Simulation summary

Within DFT (r2SCAN), Zr5Rh4Zn (P4/mmm) is found to have a color coordinate L* of 77, an a* coordinate in CIELAB color space of 3, a CIELAB b* of 14 and a colour coordinate C* (CIELAB) of 15.
orthorhombic ScSe₅ (Cmcm, No. 63) was studied in r2SCAN+rVV10, where its color coordinate L* equals 76, its a* coordinate in CIELAB color space equals -1, its CIELAB b* equals 4 and its colour coordinate C* (CIELAB) equals 4.
Within DFT (r2SCAN), orthorhombic Al₃Ru (Cmcm, No. 63) is found to have a color coordinate L* of 72, an a* coordinate in CIELAB color space of 1, a CIELAB b* of -1 and a colour coordinate C* (CIELAB) of 2.
tetragonal AlGaCo₄Mn₂ (P4/mmm, No. 123) was studied in DFT (r2SCAN), where its color coordinate L* equals 75, its a* coordinate in CIELAB color space equals 1, its CIELAB b* equals -7 and its colour coordinate C* (CIELAB) equals 7.
orthorhombic In₆Ca₅ (Immm, No. 71) was studied in DFT (r2SCAN), where its color coordinate L* equals 80, its a* coordinate in CIELAB color space equals 6, its CIELAB b* equals 2 and its colour coordinate C* (CIELAB) equals 6.
Within DFT (r2SCAN), orthorhombic NiSiTe (Pca2₁, No. 29) is found to have a color coordinate L* of 82, an a* coordinate in CIELAB color space of 0.00, a CIELAB b* of -2 and a colour coordinate C* (CIELAB) of 2.
monoclinic ZnCoZr₃ (C2/m, No. 12) was studied in DFT (r2SCAN), where its color coordinate L* equals 81, its a* coordinate in CIELAB color space equals 1, its CIELAB b* equals 7 and its colour coordinate C* (CIELAB) equals 7.
Within DFT (r2SCAN), tetragonal Ag₄ZrMg₃ (P4/mmm, No. 123) is found to have a color coordinate L* of 80, an a* coordinate in CIELAB color space of 2, a CIELAB b* of -5 and a colour coordinate C* (CIELAB) of 5.
Within DFT (r2SCAN), hexagonal Ni₂La₂AsP (P-6m2, No. 187) is found to have a color coordinate L* of 72, an a* coordinate in CIELAB color space of 0.00, a CIELAB b* of 4 and a colour coordinate C* (CIELAB) of 4.
Within DFT (r2SCAN), triclinic Sn₃Ga₂Mg₄ (P-1, No. 2) is found to have a color coordinate L* of 87, an a* coordinate in CIELAB color space of 0.00, a CIELAB b* of -1 and a colour coordinate C* (CIELAB) of 1.
SrIn2GeSi (P3m1) was studied in DFT (r2SCAN), where its color coordinate L* equals 77, its a* coordinate in CIELAB color space equals 2, its CIELAB b* equals -7 and its colour coordinate C* (CIELAB) equals 7.
CaMg2Ir (Pnma) was studied in DFT (r2SCAN), where its color coordinate L* equals 79, its a* coordinate in CIELAB color space equals 0.00, its CIELAB b* equals 2 and its colour coordinate C* (CIELAB) equals 2.